DFT results

| compound | space group | case | functional | remark | result |
|---|---|---|---|---|---|
| Cu2CdSiTeSe3 | Cm, no. 8 | conduction-band electrons | r2SCAN with spin–orbit coupling | The undoped crystal's own electrons and holes change the coefficient by 10 μV/K or more up to 10¹⁸ per cm³ at 900 K, and the second set's often at heavier doping and lower temperature too. Those values hang on the gap, and on giving electrons and holes the same relaxation time. r2SCAN usually makes a gap too narrow. HSE06 gives these bands a gap of 1.28 eV | Seebeck coefficient at 300 K (doping 1e+18 per cm³) -216 μV/K; Seebeck coefficient at 300 K (doping 1e+19 per cm³) -76 μV/K; Seebeck coefficient at 300 K (doping 1e+20 per cm³) -43 μV/K |
| CaH2P2O7 | C2/c, no. 15 | conduction-band electrons | HSE06 with spin–orbit coupling | - | Seebeck coefficient at 300 K (doping 1e+18 per cm³) -410 μV/K; Seebeck coefficient at 300 K (doping 1e+19 per cm³) -219 μV/K; Seebeck coefficient at 300 K (doping 1e+20 per cm³) -71 μV/K |
| Ba3Ir2H12 | P-3m1, no. 164 | conduction-band electrons | r2SCAN with spin–orbit coupling | - | Seebeck coefficient at 300 K (doping 1e+18 per cm³) -644 μV/K; Seebeck coefficient at 300 K (doping 1e+19 per cm³) -447 μV/K; Seebeck coefficient at 300 K (doping 1e+20 per cm³) -259 μV/K; Seebeck coefficient at 300 K (doping 1e+21 per cm³) -91 μV/K |
| Ag2ZnIn2S5 | Cm, no. 8 | hole carriers | HSE06 with spin–orbit coupling | - | Seebeck coefficient at 300 K (doping 1e+18 per cm³) 532 μV/K; Seebeck coefficient at 300 K (doping 1e+19 per cm³) 334 μV/K; Seebeck coefficient at 300 K (doping 1e+20 per cm³) 140 μV/K; Seebeck coefficient at 300 K (doping 1e+21 per cm³) 23 μV/K |
| NaTaN2 | R-3m, no. 166 | hole carriers | r2SCAN with spin–orbit coupling | - | Seebeck coefficient at 300 K (doping 1e+18 per cm³) 487 μV/K; Seebeck coefficient at 300 K (doping 1e+19 per cm³) 293 μV/K; Seebeck coefficient at 300 K (doping 1e+20 per cm³) 123 μV/K; Seebeck coefficient at 300 K (doping 1e+21 per cm³) 67 μV/K |
| CuNb3O8 | P21/c | holes | r2SCAN with spin–orbit coupling | The undoped crystal's own electrons and holes change the coefficient by 10 μV/K or more up to 10¹⁹ per cm³ at 600 K and up to 10²⁰ at 900 K, and the second set's often at heavier doping and lower temperature too. Those values, of which some even have their sign reversed, hang on the gap, and on giving electrons and holes the same relaxation time. r2SCAN usually makes a gap too narrow. HSE06 gives these bands a gap of 1.76 eV; The holes are so heavy that they may hop rather than move in bands, which the calculation assumes | Seebeck coefficient at 300 K (doping 1e+18 per cm³) 744 μV/K; Seebeck coefficient at 300 K (doping 1e+19 per cm³) 546 μV/K; Seebeck coefficient at 300 K (doping 1e+20 per cm³) 347 μV/K; Seebeck coefficient at 300 K (doping 1e+21 per cm³) 147 μV/K |
| ZnSiO3 | Ibam, no. 72 | hole carriers | r2SCAN with spin–orbit coupling | The holes are so heavy that they may hop rather than move in bands, which the calculation assumes | Seebeck coefficient at 300 K (doping 1e+18 per cm³) 785 μV/K; Seebeck coefficient at 300 K (doping 1e+19 per cm³) 587 μV/K; Seebeck coefficient at 300 K (doping 1e+20 per cm³) 389 μV/K; Seebeck coefficient at 300 K (doping 1e+21 per cm³) 196 μV/K |
| Ba2GaGeN | P21/m, no. 11 | hole carriers | r2SCAN with spin–orbit coupling | The undoped crystal's own electrons and holes change the coefficient by 10 μV/K or more up to 10¹⁹ per cm³ at 300 K, up to 10²⁰ at 600 K and up to 10²⁰ at 900 K, and the second set's often at heavier doping and lower temperature too. Those values hang on the gap, and on giving electrons and holes the same relaxation time. r2SCAN usually makes a gap too narrow. HSE06 gives these bands a gap of 0.37 eV | Seebeck coefficient at 300 K (doping 1e+18 per cm³) 176 μV/K; Seebeck coefficient at 300 K (doping 1e+19 per cm³) 265 μV/K; Seebeck coefficient at 300 K (doping 1e+20 per cm³) 108 μV/K; Seebeck coefficient at 300 K (doping 1e+21 per cm³) 26 μV/K |
| LiNbO2 | R3m | electrons | HSE06 with spin–orbit coupling | - | Seebeck coefficient at 300 K (doping 1e+18 per cm³) -728 μV/K; Seebeck coefficient at 300 K (doping 1e+19 per cm³) -531 μV/K; Seebeck coefficient at 300 K (doping 1e+20 per cm³) -335 μV/K; Seebeck coefficient at 300 K (doping 1e+21 per cm³) -154 μV/K |
| BaZnBi2 | I4/mmm, no. 139 | conduction-band electrons | HSE06 with spin–orbit coupling | - | Seebeck coefficient at 300 K (doping 1e+18 per cm³) 38 μV/K; Seebeck coefficient at 300 K (doping 1e+19 per cm³) 38 μV/K; Seebeck coefficient at 300 K (doping 1e+20 per cm³) 29 μV/K; Seebeck coefficient at 300 K (doping 1e+21 per cm³) -51 μV/K |
| BaZrO3 | R-3c, no. 167 | conduction-band electrons | r2SCAN with spin–orbit coupling | - | Seebeck coefficient at 300 K (doping 1e+18 per cm³) -523 μV/K; Seebeck coefficient at 300 K (doping 1e+19 per cm³) -328 μV/K; Seebeck coefficient at 300 K (doping 1e+20 per cm³) -157 μV/K; Seebeck coefficient at 300 K (doping 1e+21 per cm³) -51 μV/K |
| cubic carnegieite NaAlSiO4 | - | conduction-band electrons | HSE06 with spin–orbit coupling | - | Seebeck coefficient at 300 K (doping 1e+18 per cm³) -409 μV/K; Seebeck coefficient at 300 K (doping 1e+19 per cm³) -217 μV/K; Seebeck coefficient at 300 K (doping 1e+20 per cm³) -69 μV/K |
| Mg2ScO2(BO3) | Pbam, no. 55 | hole carriers | r2SCAN with spin–orbit coupling | - | Seebeck coefficient at 300 K (doping 1e+18 per cm³) 689 μV/K; Seebeck coefficient at 300 K (doping 1e+19 per cm³) 491 μV/K; Seebeck coefficient at 300 K (doping 1e+20 per cm³) 295 μV/K; Seebeck coefficient at 300 K (doping 1e+21 per cm³) 111 μV/K |
| HfZrSeS5 | Pm | holes | HSE06 with spin–orbit coupling | - | Seebeck coefficient at 300 K (doping 1e+18 per cm³) 576 μV/K; Seebeck coefficient at 300 K (doping 1e+19 per cm³) 379 μV/K; Seebeck coefficient at 300 K (doping 1e+20 per cm³) 194 μV/K; Seebeck coefficient at 300 K (doping 1e+21 per cm³) 47 μV/K |
| LaScMoO6 | P312, no. 149 | hole carriers | r2SCAN with spin–orbit coupling | - | Seebeck coefficient at 300 K (doping 1e+18 per cm³) 714 μV/K; Seebeck coefficient at 300 K (doping 1e+19 per cm³) 516 μV/K; Seebeck coefficient at 300 K (doping 1e+20 per cm³) 319 μV/K; Seebeck coefficient at 300 K (doping 1e+21 per cm³) 131 μV/K |
| In2Te5 | C2/m, no. 12 | conduction-band electrons | HSE06 with spin–orbit coupling | - | Seebeck coefficient at 300 K (doping 1e+18 per cm³) -405 μV/K; Seebeck coefficient at 300 K (doping 1e+19 per cm³) -225 μV/K; Seebeck coefficient at 300 K (doping 1e+20 per cm³) -88 μV/K; Seebeck coefficient at 300 K (doping 1e+21 per cm³) -24 μV/K |